Simulation summary

B₃NiV in Cmcm by r²SCAN → shear modulus 186 GPa, E-modulus 460 GPa, Poisson ratio 0.23, density ρ 6.02 g cm⁻³, bulk modulus 285 GPa, elastic anisotropy (universal index) 0.13